First-principles data

When Ho<sub>3</sub>ScO<sub>6</sub> (R-3, no. 148) is calculated with DFT (r2SCAN) (remark: 4f moments left out), the magnetic moment is 0.00 μB/formula unit.